At the HSE06 level, NaSr2GdTe4 (I4/mmm) shows a volume of the conventional unit cell of 564.6 Å³ and a number of formula units Z of 2.
At the r2SCAN level, Hf5C4N (Immm) shows a unit cell volume (Z = 2) of 246.4 Å³.
According to PBEsol, CaAl2 (I4/mmm) has a unit cell volume of 129.9 Å³, a number of formula units Z of 2 and a volume per atom of 21.65 Å³.
According to PBEsol, KLuO2 (P63/mmc) has a volume of the unit cell (8 atoms) of 119.4 Å³ and a volume per atom of 14.92 Å³.
According to PET-MAD-S 1.6 (machine-learned potential), AgAl3Sb2Te2 (P-4m2) has a conventional cell volume (Z = 1) of 241.5 Å³.
At the PET-MAD-S 1.6 (machine-learned potential) level, Mg3ZnTe4 (Cmmm) shows a unit cell volume of 415.3 Å³, a number of formula units Z of 2 and a volume per atom of 25.96 Å³.
At the HSE06 level, K2NiF4 (I4/mmm) shows a volume of the unit cell of 213.5 Å³ and a number of atoms in the cell of 14.
According to MACE-MPA-0 (machine-learned potential), Pt5CdAs (P4/mmm) has a unit-cell volume of 116.6 Å³ and a number of atoms in the cell of 7.
At the SevenNet-l3i5 (machine-learned potential) level, BaCa2S3 (Immm) shows a unit cell volume of 335.9 Å³, a number of atoms in the cell of 12 and a volume per atom of 27.99 Å³.
At the r2SCAN level, NpCuAsO (P4/nmm) shows a cell volume (8 atoms) of 125.8 Å³ and a volume per atom of 15.73 Å³.
According to PBE, LiMnVF6 (P4_2nm) has a unit cell volume (18 atoms) of 216.9 Å³.
According to r2SCAN, Ga2Ge7 (P-3m1) has a unit cell volume (72 atoms) of 1592 Å³.